| Crystal | Space group | Method | Result |
|---|---|---|---|
| Ta2PdNiSi4 | Pm | PBEsol | unit cell volume 115.1 Å³; number of atoms in the cell 8; volume per atom 14.39 Å³ |
| ordered Ge$_{1.5}$Si$_{1.5}$N$_{4}$ | Pm | PBEsol | unit cell volume (14 atoms) 159.5 Å³ |
| Na3SbS4 | I-43m | SevenNet-l3i5 (machine-learned potential) | conventional cell volume (Z = 2) 377.0 Å³ |
| ScNbGe$_{4}$ | I422 | PBEsol | volume of the unit cell (12 atoms) 221.9 Å³ |
| LaCeIr2Ga6 | Amm2 | OFR2 | unit cell volume (20 atoms) 379.2 Å³; volume per atom 18.96 Å³ |
| AgSn | Cmmm | MS1 | unit cell volume 279.8 Å³; number of formula units Z 6 |
| Mo3WPt6Au6 | I4mm | MACE-MPA-0 (machine-learned potential) | unit cell volume 535.7 Å³; number of atoms in the cell 32 |
| MgScAlO$_{4}$ | P2/m | PBE | unit cell volume 154.3 Å³; number of formula units Z 2 |